DFT results

Crystal, Symmetry, Case, Method, Remark, Result
LaAuInGa2, Imm2, -, r2SCAN, -, La 5d partial density of states at the Fermi level per eV per La atom 0.44; La 4f partial density of states at the Fermi level per eV per La atom 0.075; Au 5d partial density of states at the Fermi level per eV per Au atom 0.051; In 5s partial density of states at the Fermi level per eV per In atom 0.030; In 5p partial density of states at the Fermi level per eV per In atom 0.19; Ga 4s partial density of states at the Fermi level per eV per Ga atom 0.030
YbAgBi, P63mc, -, r2SCAN + spin-orbit coupling, "The undoped crystal's own electrons and holes change the coefficient by 10 μV/K or more up to 10²¹ per cm³ at 300 K, up to 10²¹ at 600 K and up to 10²¹ at 900 K, and the second set's often at heavier doping and lower temperature too. Those values, of which some even have their sign reversed, hang on the overlap, and on giving electrons and holes the same relaxation time. r2SCAN can close a real gap", undoped a-axis Seebeck coefficient at room temperature -61 μV K⁻¹; undoped a-axis Seebeck coefficient at 600 K -78 μV K⁻¹; undoped a-axis Seebeck coefficient at 900 K -81 μV K⁻¹; Seebeck coefficient Sc of the undoped material at room temperature -42 μV K⁻¹; Seebeck coefficient Sc of the undoped material at 600 K -73 μV K⁻¹; Seebeck coefficient Sc of the undoped material at 900 K -92 μV K⁻¹
Ag₂Y₂Te₃Se, #8, n-type conduction, HSE06 + spin-orbit coupling, -, S at carrier concentration 1e+18 cm⁻³ and T = 900 K -634 μV K⁻¹; S at carrier concentration 1e+19 cm⁻³ and T = 900 K -438 μV K⁻¹; S at carrier concentration 1e+20 cm⁻³ and T = 900 K -246 μV K⁻¹; S at carrier concentration 1e+21 cm⁻³ and T = 900 K -111 μV K⁻¹
Ca2ZrVO6, P21/c, -, HSE06, -, calculated Eg^dir 2.57 eV
MgCdTe2, R3m, "F on Te's site, site 3a at 0 0 0.37, in the growth that favours it most", r2SCAN+rVV10 with HSE06 band edges, -, formation energy with the Fermi level at midgap 1.84 eV
Pt2Te, P63/mmc, -, r2SCAN+rVV10, -, compression modulus 171 GPa
YIn₃Sc₂P₆, #156, -, HSE06, -, calculated band gap 0.00 eV
double perovskite RuLa₂LiO₆, -, under biaxial strain of -2.4% in the (001) plane, PBEsol+DMFT, -, largest persistent d-electron local moment in the paramagnet 2.307 μ_B; largest equal-time local magnetic moment of any d shell 2.633 μ_B
C₁₂H₁₂AgNO₃S, #4, -, r2SCAN+rVV10, -, E_form -0.20 eV atom⁻¹
barium imide, #63, -, r2SCAN, -, energy separation ΔE to the next valence band 0.00 eV
trirutile VTa₂O₆, -, under biaxial strain of +2% in the (001) plane, PBEsol, not the ground state, maximum local spin moment 2.146 μ_B; E(ε) − E(0) 9.653 meV atom⁻¹; average in-plane stress (tensile positive) 7.031 GPa
C₁₁H₂₂N₂S₄, #4, -, r2SCAN+rVV10, -, convex hull distance ΔE_hull 116 meV atom⁻¹; cohesive energy of the solid 4.17 eV atom⁻¹; mass per unit volume 1.38 g/cc